Calculated properties

MgMn2O6Sn (R3, rhombohedral) was studied in DFT-PBEsol, where its unit cell volume (hexagonal axes, Z = 3) equals 318.4 Å³.
As2CsMg4P (P4/mmm, tetragonal) was studied in DFT-PBEsol, where its volume of the conventional unit cell (8 atoms) equals 205.6 Å³.
Within HSE12, CuMoO4-III (remark: not the ground state) is found to have a unit cell volume of 135.8 Å³, a number of formula units Z of 2 and a volume per atom of 11.31 Å³.
Within DFT (LDA), AgAlNiPt (Pmmm, orthorhombic) is found to have a conventional cell volume (4 atoms) of 53.94 Å³.
Bi4MgRh2 (R-3m, rhombohedral) was studied in r2SCAN+rVV10, where its conventional cell volume (hexagonal axes, 21 atoms) equals 505.3 Å³.
Within rev-vdW-DF2, CrTe2 (Pa-3) is found to have a unit-cell volume (Z = 4) of 284.8 Å³.
Within DFT-PBEsol, Li (Im-3m) is found to have a volume of the unit cell (2 atoms) of 40.17 Å³ and a volume per atom of 20.08 Å³.
Within MACE-MPA-0+D3(BJ) (machine-learned potential), BiNa2O4Sb (P1, triclinic) is found to have a conventional cell volume (Z = 3) of 364.2 Å³.
Within GFN1-xTB (tight binding), ordered GaP0.5As0.5 (P3m1, trigonal) is found to have a unit cell volume of 92.76 Å³ and a number of atoms in the cell of 4.
Within DFT (r2SCAN), CaNi5Pt42 (P-3m1, trigonal) is found to have a unit cell volume (Z = 1) of 723.4 Å³.
HfN2Y2 (Immm, orthorhombic) was studied in DFT (r2SCAN), where its unit cell volume equals 165.3 Å³ and its number of atoms in the cell equals 10.
Within DFT (r2SCAN), Cl9Cu3Mo2 (Cm, monoclinic) is found to have a unit cell volume of 615.7 Å³, a number of formula units Z of 2 and a volume per atom of 21.99 Å³.
Sr2PbTiO6 (P4mm) was studied in DFT-PBEsol, where its unit cell volume equals 139.5 Å³ and its number of atoms in the cell equals 10.
Ga3LaRu2 (P6/mmm, hexagonal) was studied in PET-MAD-S 1.6 (machine-learned potential), where its unit cell volume (6 atoms) equals 107.2 Å³ and its volume per atom equals 17.87 Å³.
BGaP2 (P3m1, trigonal) was studied in PET-MAD-S 1.6 (machine-learned potential), where its unit cell volume (Z = 2) equals 125.8 Å³.
F5Mo2 (C2/c, monoclinic) was studied in DFT-PBE (remark: not the ground state; doubtful), where its cell volume equals 488.9 Å³ and its number of formula units Z equals 4.
AlN4WZr2 (Cm, monoclinic) was studied in DFT (r2SCAN), where its volume of the unit cell equals 177.6 Å³ and its number of formula units Z equals 2.
AsCo3Ge2Zr3 (P-62m, hexagonal) was studied in DFT (r2SCAN), where its unit cell volume (Z = 1) equals 140.2 Å³.
Within r2SCAN+rVV10, Ac2CoSi (P-6m2, hexagonal) is found to have a unit cell volume of 238.0 Å³ and a number of atoms in the cell of 8.
Within r2SCAN+rVV10, AlCl5ILi3 (R3, rhombohedral) is found to have a volume of the unit cell (hexagonal axes, 30 atoms) of 742.5 Å³ and a volume per atom of 24.75 Å³.
Within r2SCAN+U, Fe2MnO4 (I-42m, tetragonal) is found to have a conventional cell volume (Z = 2) of 193.9 Å³ and a volume per atom of 13.85 Å³.
Within DFT (r2SCAN), ordered Mg0.75Zn0.25S (P-43m, cubic) is found to have a unit cell volume (8 atoms) of 174.5 Å³.
Within DFT (r2SCAN), wurtzite CdSe (P63mc) is found to have a volume of the conventional unit cell of 115.5 Å³ and a number of atoms in the cell of 4.
Mo5N6Ta (C2/m, monoclinic) was studied in DFT (LDA), where its conventional cell volume (Z = 2) equals 234.0 Å³.
Within hybrid DFT (HSE06), SrPdO3 (P63/mmc) is found to have a unit cell volume of 135.4 Å³ and a number of formula units Z of 2.
Ag4Au3Mg2 (C2/m, monoclinic) was studied in DFT (LDA), where its cell volume equals 297.0 Å³ and its number of formula units Z equals 2.
ordered Hf0.75Ti0.25O2 (C222, orthorhombic) was studied in PET-OMat-S (machine-learned potential), where its unit cell volume equals 325.0 Å³, its number of atoms in the cell equals 24 and its volume per atom equals 13.54 Å³.
Within r2SCAN+rVV10, AsBi3Te2 (C2/c, monoclinic) is found to have a unit cell volume of 739.4 Å³ and a number of formula units Z of 4.
Within r2SCAN+rVV10, AgBiBr2O (P4/nmm, tetragonal) is found to have a cell volume (10 atoms) of 220.5 Å³ and a volume per atom of 22.05 Å³.
Within DFT (r2SCAN), Fe4Ge2Si2ThY (P4/mmm, tetragonal) is found to have a unit cell volume (Z = 1) of 167.7 Å³ and a volume per atom of 16.77 Å³.
Within TM, Au4CuMg2 (I4/mmm, tetragonal) is found to have a unit cell volume (14 atoms) of 242.7 Å³ and a volume per atom of 17.34 Å³.
Ca2MnO6V (I4/mmm, tetragonal) was studied in PBE+U, where its unit-cell volume (Z = 2) equals 229.0 Å³.